Computed values

tetragonal Rh3TaTi4 (No. 123)
functional: DFT-r2SCAN
L* value: 75
CIELAB a*: 2
b* coordinate in CIELAB colour space: 1
CIELAB chroma C*: 2

trigonal Ga2HfRu3 (No. 164)
functional: DFT-r2SCAN
L* value: 73
CIELAB a*: 3
b* coordinate in CIELAB colour space: -2
CIELAB chroma C*: 4

Zr12TiIn3 (P4/mmm)
functional: DFT-r2SCAN
L* value: 80
CIELAB a*: 1
b* coordinate in CIELAB colour space: 3
CIELAB chroma C*: 3

Zr3Ru2IrGa3 (P-62m)
functional: DFT-r2SCAN
L* value: 76
CIELAB a*: -3
b* coordinate in CIELAB colour space: -5
CIELAB chroma C*: 6